When BaSrMgAsP (Cmc21) is calculated with r2SCAN+rVV10 and r2SCAN (remark: signs depend on the cell's orientation), the piezoelectric strain tensor component d15 is 0.7 pC/N, the piezoelectric strain tensor component d24 is 13.2 pC/N, the piezoelectric strain tensor component d31 is -1.0 pC/N, the piezoelectric strain tensor component d32 is 11.4 pC/N and the piezoelectric strain tensor component d33 is -13.4 pC/N.

We ran r2SCAN+rVV10 and r2SCAN on Ba2BiAlSe5 (Cmc21) (remark: signs depend on the cell's orientation) and found that its piezoelectric strain tensor component d15 is 7.2 pC/N, its piezoelectric strain tensor component d24 is 0.1 pC/N, its piezoelectric strain tensor component d31 is 1.0 pC/N, its piezoelectric strain tensor component d32 is 10.2 pC/N and its piezoelectric strain tensor component d33 is -8.8 pC/N.

We ran r²SCAN on rhombohedral SnHfMg2O6 (#146) (remark: signs depend on the cell's orientation) and found that its piezoelectric strain tensor component d11 is 0.0 pC/N, its piezoelectric strain tensor component d14 is -0.3 pC/N, its piezoelectric strain tensor component d15 is 2.9 pC/N, its piezoelectric strain tensor component d22 is 1.3 pC/N, its piezoelectric strain tensor component d31 is -1.0 pC/N and its piezoelectric strain tensor component d33 is -0.9 pC/N.

When orthorhombic SrGe6N8 (#44) is calculated with r²SCAN (remark: signs depend on the cell's orientation), the piezoelectric strain tensor component d15 is -17.9 pC/N, the piezoelectric strain tensor component d24 is 1.1 pC/N, the piezoelectric strain tensor component d31 is -5.6 pC/N, the piezoelectric strain tensor component d32 is 2.7 pC/N and the piezoelectric strain tensor component d33 is -4.7 pC/N.